First-principles data

According to r²SCAN+U, monoclinic PuTl<sub>2</sub>CsCl<sub>6</sub> (space group P2<sub>1</sub>/c) has an average QTAIM atomic volume of Cs of 39.9 Å³, an average QTAIM atomic volume of Tl of 33.9 Å³, an average QTAIM atomic volume of Pu of 20.5 Å³ and an average QTAIM atomic volume of Cl of 35.4 Å³.
According to DFT-r2SCAN, tetragonal W<sub>2</sub>B (space group I4/mcm) has an average QTAIM atomic volume of W of 13.8 Å³ and an average QTAIM atomic volume of B of 9.1 Å³.
At the DFT-r2SCAN level, tetragonal Cu<sub>4</sub>Y<sub>3</sub>P<sub>4</sub>O<sub>2</sub> (space group I4/mmm) shows an average QTAIM atomic volume of Y of 13.7 Å³, an average QTAIM atomic volume of Cu of 12.4 Å³, an average QTAIM atomic volume of P of 20.4 Å³ and an average QTAIM atomic volume of O of 12.7 Å³.
According to r²SCAN+rVV10, orthorhombic Ac<sub>3</sub>SiSe<sub>2</sub> (space group Immm) has an average QTAIM atomic volume of Ac of 27.7 Å³, an average QTAIM atomic volume of Si of 39.8 Å³ and an average QTAIM atomic volume of Se of 36.1 Å³.
According to DFT-r2SCAN, HfPd5In2 (space group I4/mmm) has an average QTAIM atomic volume of Hf of 12.8 Å³, an average QTAIM atomic volume of Pd of 17.5 Å³ and an average QTAIM atomic volume of In of 16.1 Å³.
According to r²SCAN+rVV10, orthorhombic Nb<sub>4</sub>RbBr<sub>11</sub> (space group Pmma) has an average QTAIM atomic volume of Rb of 29.7 Å³, an average QTAIM atomic volume of Nb of 14.4 Å³ and an average QTAIM atomic volume of Br of 30.8 Å³.
At the DFT-r2SCAN level, orthorhombic InAgEu (space group Imm2) shows an average QTAIM atomic volume of Eu of 22.3 Å³, an average QTAIM atomic volume of Ag of 27.2 Å³ and an average QTAIM atomic volume of In of 28.9 Å³.
At the DFT-r2SCAN level, tetragonal ZnIr<sub>2</sub>Nb (space group I4/mmm) shows an average QTAIM atomic volume of Nb of 11.7 Å³, an average QTAIM atomic volume of Ir of 18.6 Å³ and an average QTAIM atomic volume of Zn of 10.6 Å³.